First-principles data

- MnCrTi(PO4)3 in R3c: r2SCAN+U field gradient Vzz (Mn) -3.85 ×10²¹ V/m², field gradient's asymmetry (Mn) 0.00, quadrupole coupling size (Mn) 30.7 MHz, highest NQR line (Mn) 9.22 MHz, field gradient Vzz (Cr) 0.66 ×10²¹ V/m², field gradient's asymmetry (Cr) 0.00